Simulation summary

According to PBE0+SOC, Rb2Na4Ag2S3O [Pm] (remark: doubtful: the cell and its end members may not have kept one structure) has a mixing energy relative to RbNa2AgO2 and RbNa2AgS2 in the Pnnm structure of 17.33 meV per atom.